Formula, Symmetry, Method, Result
Ca3Ni2Sn3, "Cmcm, #63", r2SCAN, interband part of Im ε(ω) at a photon energy of 3 eV 9.1; interband part of Im ε(ω) at a photon energy of 5 eV 6.5
MgZn2Ga, "Cmcm, #63", r2SCAN, interband part of Im ε(ω) at a photon energy of 0.5 eV 32; interband part of Im ε(ω) at a photon energy of 0.75 eV 29; interband part of Im ε(ω) at a photon energy of 1 eV 59; interband part of Im ε(ω) at a photon energy of 1.25 eV 60; interband part of Im ε(ω) at a photon energy of 1.5 eV 42; interband part of Im ε(ω) at a photon energy of 2 eV 48
HfFePt2, "P4/mmm, #123", r2SCAN, interband part of Im ε(ω) at a photon energy of 0.5 eV 14; interband part of Im ε(ω) at a photon energy of 0.75 eV 17; interband part of Im ε(ω) at a photon energy of 1 eV 20; interband part of Im ε(ω) at a photon energy of 1.25 eV 23; interband part of Im ε(ω) at a photon energy of 1.5 eV 27; interband part of Im ε(ω) at a photon energy of 2 eV 30
LiLa2Rh4As3, P-4m2, r2SCAN, interband part of Im ε(ω) at a photon energy of 3 eV 14; interband part of Im ε(ω) at a photon energy of 5 eV 8.1
Mg3Pd3Sn, Cmmm, r2SCAN, interband part of Im ε(ω) at a photon energy of 0.5 eV 85; interband part of Im ε(ω) at a photon energy of 0.75 eV 42; interband part of Im ε(ω) at a photon energy of 1 eV 28; interband part of Im ε(ω) at a photon energy of 1.25 eV 21; interband part of Im ε(ω) at a photon energy of 1.5 eV 14; interband part of Im ε(ω) at a photon energy of 2 eV 7.5
YHfPt, P4/nmm, r2SCAN, interband part of Im ε(ω) at a photon energy of 3 eV 6.9; interband part of Im ε(ω) at a photon energy of 5 eV 10
HfV3C2As2, "P3m1, #156", r2SCAN, interband part of Im ε(ω) at a photon energy of 0.5 eV 46; interband part of Im ε(ω) at a photon energy of 0.75 eV 48; interband part of Im ε(ω) at a photon energy of 1 eV 43; interband part of Im ε(ω) at a photon energy of 1.25 eV 39; interband part of Im ε(ω) at a photon energy of 1.5 eV 32; interband part of Im ε(ω) at a photon energy of 2 eV 18
C36 TaZn2, -, r2SCAN, interband part of Im ε(ω) at a photon energy of 0.5 eV 66; interband part of Im ε(ω) at a photon energy of 0.75 eV 50; interband part of Im ε(ω) at a photon energy of 1 eV 48; interband part of Im ε(ω) at a photon energy of 1.25 eV 35; interband part of Im ε(ω) at a photon energy of 1.5 eV 33; interband part of Im ε(ω) at a photon energy of 2 eV 18
V4GeC2P, "P-6m2, #187", r2SCAN, interband part of Im ε(ω) at a photon energy of 3 eV 12; interband part of Im ε(ω) at a photon energy of 5 eV 14
Ta2Ni9Ga, "P4/mmm, #123", r2SCAN, interband part of Im ε(ω) at a photon energy of 3 eV 23; interband part of Im ε(ω) at a photon energy of 5 eV 7.8
TiMoAl6, "P4/mmm, #123", r2SCAN, interband part of Im ε(ω) at a photon energy of 0.5 eV 9.7; interband part of Im ε(ω) at a photon energy of 0.75 eV 28; interband part of Im ε(ω) at a photon energy of 1 eV 18; interband part of Im ε(ω) at a photon energy of 1.25 eV 19; interband part of Im ε(ω) at a photon energy of 1.5 eV 29; interband part of Im ε(ω) at a photon energy of 2 eV 20
YNi4Cu8, "I4/mmm, #139", r2SCAN, interband part of Im ε(ω) at a photon energy of 0.5 eV 115; interband part of Im ε(ω) at a photon energy of 0.75 eV 60; interband part of Im ε(ω) at a photon energy of 1 eV 32; interband part of Im ε(ω) at a photon energy of 1.25 eV 26; interband part of Im ε(ω) at a photon energy of 1.5 eV 23; interband part of Im ε(ω) at a photon energy of 2 eV 19